Within r²SCAN, TaNbW (Fmm2) is found to have a magnitude of e²qQ/h at the Nb site of 24.3 MHz, a max. NQR freq. (Nb) of 3.93 MHz, a main component V_zz of the EFG tensor at W of -7.93 ×10²¹ V/m² and a tungsten electric field gradient (EFG) asymmetry parameter of 0.63.

tetragonal TaRuPt2 (P4/mmm, No. 123) was studied in r²SCAN, where its magnitude of e²qQ/h at the Ru site equals 35.4 MHz and its max. NQR freq. (Ru) equals 10.6 MHz.

Within r2SCAN+rVV10, triclinic C14H9ClF2O2S (P-1, No. 2) is found to have a magnitude of e²qQ/h at the Cl site of 69.1 MHz and a max. NQR freq. (Cl) of 34.6 MHz.

tetragonal VPdPt2 (P4/mmm, No. 123) was studied in r²SCAN, where its magnitude of e²qQ/h at the Pd site equals 54.9 MHz and its max. NQR freq. (Pd) equals 16.5 MHz.